PBEsol+DMFT gives Pd3RuGe2Si2 (P4mm, #99) (under biaxial strain of +1.5% in the (001) plane, other dimensions fixed) a Sommerfeld coefficient of 19.272 mJ/(mol K²).

PBEsol+DMFT gives Sn3CoRe2 (Cmmm, #65) a Sommerfeld coefficient of 14.850 mJ/(mol K²).